With r2SCAN+rVV10 with HSE06 band edges, we obtain for Pd3S (001) deposited on Ag2BaSnS4 (100) (remark: this method failed a lab check: a barrier's change between two metals on one substrate) an n-SBH of 1.16 eV and a p-SBH of 0.16 eV.

With r2SCAN+rVV10 with HSE06 band edges, we obtain for PtSn (10-10) deposited on CaAgP (10-10) (remark: this method failed a lab check: a barrier's change between two metals on one substrate) an n-SBH of 0.31 eV and a p-SBH of -0.17 eV.

Calculations on MnSi on a Ge (001) substrate with r2SCAN with HSE06 band edges (remark: this method failed a lab check: a barrier's change between two contacts on one III–V crystal; this method failed a lab check: a barrier's change between two nitrides or other such compounds on Si or Ge) yield an n-SBH of 0.51 eV and a p-SBH of 0.14 eV.

With r2SCAN+rVV10 with HSE06 band edges, we obtain for RuAl (110) deposited on AlInAs2 (100) [zincblende (110)] (remark: this method failed a lab check: a barrier's change between two metals on one substrate) an n-SBH of 0.50 eV and a p-SBH of 0.90 eV.

Calculations on ScGa on an AlGaAs2 (110) substrate with r2SCAN with HSE06 band edges (remark: this method failed its lab check) yield an n-SBH of 0.64 eV and a p-SBH of 1.10 eV.

With r2SCAN+rVV10 with HSE06 band edges, we obtain for I4/mcm W5Si3(110) on Fd-3m C(111), fit 3 (remark: this method failed a lab check: a barrier's change between two metals on one substrate) an n-SBH of 4.32 eV and a p-SBH of 0.983 eV.

With r2SCAN with HSE06 band edges, we obtain for TiAl2 on a Si (111) substrate (remark: this method failed its lab check) an n-SBH of 0.26 eV and a p-SBH of 0.85 eV.

With r2SCAN with HSE06 band edges, we obtain for Y3Si5 on a Si (111) substrate, with interfacial Hf (remark: this method failed a lab check: a barrier's change on adding atoms) an n-SBH of 0.114 eV and a p-SBH of 1.01 eV.

With r2SCAN+rVV10 with HSE06 band edges, we obtain for Al (110) deposited on In6WO12 (11-20), fit 3 (remark: this method failed a lab check: a barrier's change between two metals on one substrate) an n-SBH of 0.000554 eV and a p-SBH of 3.72 eV.

With r2SCAN with HSE06 band edges, we obtain for La2Ni3 on SiGe(001) (remark: this method failed its lab check) an n-SBH of 0.46 eV and a p-SBH of 0.58 eV.

Calculations on Ru (10-11) deposited on LaCuOSe (101) with r2SCAN+rVV10 with HSE06 band edges (remark: this method failed a lab check: a barrier's change between two metals on one substrate) yield an n-SBH of 1.29 eV and a p-SBH of 1.34 eV.

Calculations on Er3Si5 on In2AsP(001) with r2SCAN with HSE06 band edges (remark: this method failed a lab check: a barrier's change between two contacts on one III–V crystal; this method failed a lab check: a barrier's change between two nitrides or other such compounds on Si or Ge; 4f levels left out) yield an n-SBH of -0.15 eV and a p-SBH of 0.90 eV.

With r2SCAN+rVV10 with HSE06 band edges, we obtain for ZrB12 (110) deposited on La2Zr2O7 (110) (remark: this method failed a lab check: a barrier's change between two metals on one substrate) an n-SBH of 2.19 eV and a p-SBH of 3.36 eV.

Calculations on TiAl2 on a GaN (0001) substrate with r2SCAN with HSE06 band edges (remark: this method failed its lab check) yield an n-SBH of 0.46 eV and a p-SBH of 2.69 eV.

Calculations on YIr2 (100) deposited on CdO (100) with r2SCAN+rVV10 with HSE06 band edges (remark: this method failed a lab check: a barrier's change between two metals on one substrate) yield an n-SBH of -0.750 eV and a p-SBH of 1.63 eV.

Calculations on W on a ZnTe (110) substrate with r2SCAN with HSE06 band edges (remark: this method failed a lab check: a barrier's change between two contacts on one III–V crystal; this method failed a lab check: a barrier's change between two nitrides or other such compounds on Si or Ge) yield an n-SBH of 0.986 eV and a p-SBH of 0.973 eV.